C<sub>5</sub>H<sub>10</sub>N<sub>2</sub>O<sub>7</sub>P<sub>2</sub> (P-1), at 2 GPa by r²SCAN0 -> calculated band gap 7.2 eV
MoU<sub>2</sub>K<sub>2</sub>O<sub>10</sub> (P2<sub>1</sub>/c) by HSE06 -> calculated band gap 3.7 eV
Cs3TlCa2Cl9 (P-3m1) by HSE06 -> calculated band gap 0.9 eV
CsWTcO5F (Imma) by r²SCAN+U -> calculated band gap 1.0 eV